Computed values

Measurements on InSn (phase not stated) find a band gap of 0 eV (a metal, no gap). With HSE06 hybrid DFT, we obtain for InSn (Fddd) a calculated band gap of 0.00 eV.

Calculations on Si (110) covered by Zr3Ir with r2SCAN meta-GGA yield an interface energy of -0.20 J/m².